DFT results

Task: estimate the WC result for Mg2SeTe in R-3m (remark: doubtful: it includes the strain energy of another functional's geometry).
Answer: relative total energy (P3m1 phase taken as zero) -18.59 meV/atom

Q: What does r2SCAN+U give for Nd2NiO4 in I4/mmm?
A: The total moment (4f moments not included) is 0.00 μB per formula unit.